DFT results

Crystal, Symmetry, Functional, Volume [A^3/atom]
C₉H₁₀BF₄NO₂, P1̄, r2SCAN+rVV10, 9